First-principles data

tetragonal La1 Mg5 Ru2 in P4<sub>2</sub>/ncm by r²SCAN => energy above the hull (EAH) 24 meV/atom, cohesive energy 3.27 eV/atom, DOS at the Fermi level 0.42 per eV per atom, unrenormalized Sommerfeld coefficient γ<sub>0</sub> 8.00 mJ/(mol K²), ρ 4.55 g/cm³
orthorhombic Mn1 Se3 Th1 in Cmcm by r²SCAN => phonon entropy S<sub>ph</sub>(50 K) 28.5 J/(mol K), phonon entropy S<sub>ph</sub>(100 K) 80.0 J/(mol K), phonon entropy S<sub>ph</sub>(200 K) 154.0 J/(mol K), phonon entropy S<sub>ph</sub>(298 K) 201.0 J/(mol K), phonon entropy S<sub>ph</sub>(600 K) 286.5 J/(mol K), phonon entropy S<sub>ph</sub>(1000 K) 350.0 J/(mol K)